First-principles data

* MgNa₂SiO₄ (Pc): r2SCAN+rVV10 conventional cell volume (Z = 2) 198.6 Å³, volume per atom 12.41 Å³
* Ti2Mo2Ru (I4/mmm): r²SCAN conventional cell volume 151.7 Å³, number of formula units Z 2
* W₅TiTa₄ (P4/mmm): r2SCAN+SOC conventional cell volume 166.2 Å³, number of atoms in the cell 10
* hexagonal GaTe (P6₃/mmc): r2SCAN+rVV10 conventional cell volume 243.4 Å³, number of formula units Z 4